DFT results

[PBE] AgCu₃InBi [P-6m2]: conventional cell volume = 111.1 Å³, number of formula units Z = 1
[r2SCAN] RuNi₄Al₅ [C2/m]: conventional cell volume (Z = 2) = 241.8 Å³
[r²SCAN+rVV10] Tl₂AgGeBr₅ [Cmc2₁]: conventional cell volume = 1094 Å³, number of atoms in the cell = 36
[r2SCAN] Na₂Ba₃Pd [Cmmm]: conventional cell volume (12 atoms) = 573.4 Å³
[r²SCAN+D3(BJ)] As4Te3S3 [Cm]: conventional cell volume = 506.1 Å³, number of atoms in the cell = 20, volume per atom = 25.30 Å³
[PBEsol] LiZn [R-3m]: conventional cell volume (hexagonal axes, Z = 3) = 85.91 Å³
[r2SCAN] BaAl2GeS6 [P1]: conventional cell volume = 235.5 Å³, number of formula units Z = 1
[r²SCAN+rVV10] CaInSe [P4/nmm]: conventional cell volume = 159.0 Å³, number of atoms in the cell = 6
[r2SCAN] Y5Rh4Cu [P4/mmm]: conventional cell volume (10 atoms) = 201.4 Å³
[r²SCAN+rVV10] Rb₃Y₂ScSe₆ [C2/m]: conventional cell volume (Z = 2) = 699.8 Å³
[PBE] Tl₉Sb₂AsS₉ [P3m1]: conventional cell volume = 631.7 Å³, number of atoms in the cell = 21
[PBE] Heusler MgPd₂In: conventional cell volume (Z = 4) = 273.6 Å³, volume per atom = 17.10 Å³
[r2SCAN] ordered In₀.₂Al₀.₈As₀.₈Sb₀.₂ [I-4m2]: conventional cell volume = 503.4 Å³, number of atoms in the cell = 20
[PBEsol] LaYInZn [F-43m]: conventional cell volume (16 atoms) = 414.1 Å³, volume per atom = 25.88 Å³
[r²SCAN+rVV10] C₁₂H₁₁Br₂HgN₃O₂ [P-1]: conventional cell volume (62 atoms) = 713.0 Å³
[r2SCAN] Zr7In3N2 [Cmmm]: conventional cell volume = 457.7 Å³, number of formula units Z = 2, volume per atom = 19.07 Å³
[r2SCAN] GdMg₃Tl₄ [P4/mmm]: conventional cell volume (Z = 1) = 197.6 Å³, volume per atom = 24.70 Å³
[r2SCAN] GdGaO₂ [R-3m]: conventional cell volume (hexagonal axes, 24 atoms) = 384.2 Å³
[r2SCAN] CaY₆Au [P-6m2]: conventional cell volume = 242.5 Å³, number of atoms in the cell = 8, volume per atom = 30.31 Å³
[r²SCAN+rVV10] Pr₆OsTe₂ [P-62m]: conventional cell volume (Z = 1) = 266.6 Å³
[CHGNet 0.3.0 (machine-learned potential)] Be4TiV [F-43m]: conventional cell volume (24 atoms) = 248.4 Å³, volume per atom = 10.35 Å³
[PBE] RbGa3 [I-4m2]: conventional cell volume (Z = 6) = 630.3 Å³
[SevenNet-l3i5+D3(BJ) (machine-learned potential)] BaYbPBr [R3m]: conventional cell volume (hexagonal axes, Z = 3) = 361.8 Å³, volume per atom = 30.15 Å³
[PBE] WCo₃ [Pm-3m]: conventional cell volume (4 atoms) = 46.48 Å³
[OFR2] Au₂Pb [Fm-3m]: conventional cell volume = 288.2 Å³, number of formula units Z = 4
[r2SCAN] Lu₂YFe₃Al₃ [Imma]: conventional cell volume (Z = 4) = 638.6 Å³, volume per atom = 17.74 Å³
[r²SCAN+D3(BJ)] Hf₂TiSe₃S₃ [P1]: conventional cell volume (Z = 1) = 205.2 Å³, volume per atom = 22.80 Å³
[rev-vdW-DF2] GeBiAt [R-3m]: conventional cell volume (hexagonal axes) = 656.6 Å³, number of formula units Z = 6
[GFN1-xTB (tight binding)] famatinite-type InGa₃P₄: conventional cell volume = 369.7 Å³, number of formula units Z = 2, volume per atom = 23.10 Å³
[r2SCAN] Ca₂As₂O₅ [Pnma]: conventional cell volume = 530.6 Å³, number of formula units Z = 4, volume per atom = 14.74 Å³
[PBEsol] TiGe₂TaO₆ [P4/mmm]: conventional cell volume (Z = 1) = 121.5 Å³
[r2SCAN] Y2PtP [P63/mmc]: conventional cell volume (Z = 2) = 187.7 Å³, volume per atom = 23.46 Å³